Simulation summary

According to r²SCAN+U with independent particles and HSE06's gap, where absorption reaches 1 per μm, MgFe2O3 (C2/c, #15) (gap: HSE06, wavelength: 589, thickness: 500) (remark: 1.19 eV above the gap) has a photon energy at α = 1 × 10⁴ cm⁻¹ of 3.84 eV. According to r²SCAN+U with independent particles and r²SCAN+U's gap, where absorption reaches 1 per μm, FeGaRh2O6 (Pc, #7) (remark: by direct transitions alone, 0.04 eV above the indirect gap) has a photon energy at α = 1 × 10⁴ cm⁻¹ of 1.66 eV.